Computed values

FeRhIrPd (P4mm, tetragonal) | HSE06 hybrid DFT | calculated band gap: 0.00 eV